DFT results

- tetragonal BaAu₂Bi₂ (space group P4/nmm, no. 129): r2SCAN+rVV10 solar absorptance αs (flat surface) 45 %
- tetragonal YNi₂B₂C (space group I4/mmm, no. 139): r²SCAN solar absorptance αs (flat surface) 45 %, LSPR quality factor −ε′/ε″ (λ = 633 nm) 0.00, reflectivity at 633 nm 52 %, daylight transmittance at a film thickness of 10 nm 25 %, variation of reflectance R with polarisation at 633 nm 4 points
- cubic LiZrPt₂ (space group Fm3̄m, no. 225): r²SCAN solar absorptance αs (flat surface) 32 %, LSPR quality factor −ε′/ε″ (λ = 633 nm) 0.78, reflectivity at 633 nm 60 %, daylight transmittance at a film thickness of 10 nm 48 %, variation of reflectance R with polarisation at 633 nm 0 points, intermediate principal plasma energy normalized to the largest 1
- hexagonal CaZnIn (space group P6₃/mmc, no. 194): r²SCAN solar absorptance αs (flat surface) 36 %, LSPR quality factor −ε′/ε″ (λ = 633 nm) 0.56, reflectivity at 633 nm 68 %, daylight transmittance at a film thickness of 10 nm 31 %, variation of reflectance R with polarisation at 633 nm 5 points, ⟨ε2^inter⟩ (λ = 800–2500 nm) 16.2
- PdO2 (space group P42/mnm): r²SCAN solar absorptance αs (flat surface) 63 %, daylight transmittance at a film thickness of 200 nm 2 %
- tetragonal Cs₂TlPo₆ (space group I4/mmm, no. 139): r2SCAN+rVV10 solar absorptance αs (flat surface) 33 %, LSPR quality factor −ε′/ε″ (λ = 633 nm) 5.14, reflectivity at 633 nm 70 %, daylight transmittance at a film thickness of 10 nm 83 %, variation of reflectance R with polarisation at 633 nm 73 points
- cubic Ca₂PtAg (space group Fm3̄m, no. 225): r²SCAN solar absorptance αs (flat surface) 36 %, LSPR quality factor −ε′/ε″ (λ = 633 nm) 0.92, reflectivity at 633 nm 68 %, daylight transmittance at a film thickness of 10 nm 44 %, variation of reflectance R with polarisation at 633 nm 0 points, intermediate principal plasma energy normalized to the largest 1
- monoclinic Nb₆C₅: r²SCAN solar absorptance αs (flat surface) 40 %, LSPR quality factor −ε′/ε″ (λ = 633 nm) 0.10, reflectivity at 633 nm 60 %, daylight transmittance at a film thickness of 10 nm 20 %, variation of reflectance R with polarisation at 633 nm 3 points, intermediate principal plasma energy normalized to the largest 0.92
- rhombohedral YAu₆ (space group R3̄, no. 148): r²SCAN solar absorptance αs (flat surface) 37 %, LSPR quality factor −ε′/ε″ (λ = 633 nm) 0.32, reflectivity at 633 nm 59 %, daylight transmittance at a film thickness of 10 nm 27 %
- monoclinic SrIn₂Sn₂ (space group C2/m, no. 12): r²SCAN solar absorptance αs (flat surface) 32 %, LSPR quality factor −ε′/ε″ (λ = 532 nm) 0.49, reflectivity at 532 nm 66 %, daylight transmittance at a film thickness of 10 nm 17 %
- tetragonal ThGeS (space group I4/mmm, no. 139): r²SCAN solar absorptance αs (flat surface) 52 %, daylight transmittance at a film thickness of 200 nm 0.0 %, intermediate principal plasma energy normalized to the largest 1
- delta-Pd₂Al₃: r²SCAN solar absorptance αs (flat surface) 43 %, LSPR quality factor −ε′/ε″ (λ = 633 nm) 0.06, reflectivity at 633 nm 54 %, daylight transmittance at a film thickness of 10 nm 32 %, variation of reflectance R with polarisation at 633 nm 5 points, intermediate principal plasma energy normalized to the largest 1
- hexagonal LuPdAl (space group P6̄2m, no. 189): r²SCAN solar absorptance αs (flat surface) 38 %, LSPR quality factor −ε′/ε″ (λ = 532 nm) 0.05, reflectivity at 532 nm 47 %, daylight transmittance at a film thickness of 10 nm 34 %
- cubic PtInGa (space group F4̄3m, no. 216): r²SCAN solar absorptance αs (flat surface) 24 %, LSPR quality factor −ε′/ε″ (λ = 633 nm) 2.15, reflectivity at 633 nm 80 %, daylight transmittance at a film thickness of 10 nm 51 %, variation of reflectance R with polarisation at 633 nm 0 points, ⟨ε2^inter⟩ (λ = 800–2500 nm) 21.5
- tetragonal BaMgHg₂ (space group P4/mmm, no. 123): r2SCAN+rVV10 solar absorptance αs (flat surface) 28 %, LSPR quality factor −ε′/ε″ (λ = 633 nm) 1.36, reflectivity at 633 nm 78 %, daylight transmittance at a film thickness of 10 nm 41 %, variation of reflectance R with polarisation at 633 nm 5 points
- Ti3AlC (space group Pm-3m): r²SCAN solar absorptance αs (flat surface) 50 %, LSPR quality factor −ε′/ε″ (λ = 633 nm) 0.00, reflectivity at 633 nm 49 %, variation of reflectance R with polarisation at 633 nm 0 points, intermediate principal plasma energy normalized to the largest 1